DFT (PBEsol) run on ScTaO4 (P2_1/c, No. 14) finished: minimum optical phonon frequency ω_min at the Γ point (imaginary modes negative) = 80.42 cm^-1, ε_∞ (isotropic average) = 5.399, average linear CTE at room temperature = 4.133 ppm/°C, mode-averaged Grüneisen parameter at room temperature = 0.959, constant-pressure heat capacity (Cp) at room temperature = 114.36 J/(mol K), S(298.15 K) = 112.38 J/(mol K)
DFT (r2SCAN) run on Cu6Sn5:Ag,Sb (2 Ag_Cu per 12 Cu sites, 2 Sb_Sn per 10 Sn sites) finished: volume change relative to the constituent elements = -5.63 %, formation energy = -0.00197 eV/atom, energy with respect to the most stable combination of other phases = 0.035 eV/atom
r2SCAN+U run on Ag2Mn3O8 (C2/m, No. 12) finished: E above hull = 36 meV atom⁻¹, electronic density of states at the Fermi level N(E_F) = 0.21 per eV per atom, γ_band = 6.4 mJ/(mol K²), crystal density = 5.77 g cm⁻³
DFT (r2SCAN) run on PuRhPdAu (Pmmm, No. 47) finished: E above hull = 0.0 meV atom⁻¹, E_coh = 4.68 eV atom⁻¹, electronic density of states at the Fermi level N(E_F) = 0.45 per eV per atom, γ_band = 4.24 mJ/(mol K²), crystal density = 15.12 g cm⁻³, formation energy with SOC = -0.662 eV atom⁻¹
DFT (r2SCAN) run on ScNiZn5 (P4/mmm, No. 123) finished: E above hull = 68 meV atom⁻¹, E_coh = 2.53 eV atom⁻¹, electronic density of states at the Fermi level N(E_F) = 0.48 per eV per atom, γ_band = 7.98 mJ/(mol K²), crystal density = 6.59 g cm⁻³
harmonic phonons in HSE06 (as a correction to r2SCAN's) run on CdGeP2 chalcopyrite finished: vibrational contribution to the entropy at T = 298 K at the HSE06 level = 117.6 J/(mol K), heat capacity at 298 K in the harmonic approximation (HSE06) = 88.4 J/(mol K), HSE06 ratio of the top to the bottom of the first phonon gap (1 if gapless) = 1.18, maximum HSE06 phonon frequency at Γ (no NAC) = 394 cm^-1, HSE06 imaginary soft-mode frequency (most negative value, 0 if none) = 0 cm^-1, HSE06 frequency of the softest zone-centre optic mode (negative when imaginary) = 67 cm^-1 [expt.: standard entropy = 135.6 J/(mol K)]
DFT (PBEsol) run on YAlN2 (C2/m, No. 12) finished: minimum optical phonon frequency ω_min at the Γ point (imaginary modes negative) = 154.9 cm^-1, ε_∞ (isotropic average) = 6.050, average linear CTE at room temperature = 4.487 ppm/°C, mode-averaged Grüneisen parameter at room temperature = 0.779, constant-pressure heat capacity (Cp) at room temperature = 73.16 J/(mol K), S(298.15 K) = 66.48 J/(mol K)
r2SCAN+rVV10 run on Bi3SnSe6 (P21/m) finished: E above hull = 79 meV atom⁻¹, E_coh = 3.10 eV atom⁻¹, electronic density of states at the Fermi level N(E_F) = 0.30 per eV per atom, γ_band = 7.1 mJ/(mol K²), crystal density = 6.95 g cm⁻³, formation energy with SOC = -0.286 eV atom⁻¹